Simulation summary

## ordered Sn0.5Ge0.5Se in C2
DFT-r2SCAN results
volume of the unit cell: 825.1 Å³
number of atoms in the cell: 32
volume per atom: 25.78 Å³

## P2Se in P21/m
r2SCAN+D3(BJ) results
volume of the unit cell (Z = 2): 126.2 Å³
volume per atom: 21.03 Å³